Calculated properties

formula  symmetry  case  method  calculated smallest direct gap [eV]
Ga2B6N5P3  No. 156  fixed Al2B6N5P3 cell  HSE06 hybrid DFT  1.331
fergusonite lutetium orthoniobate  -  (010) face, 10.8 Å thick film  HISS+SOC  5.896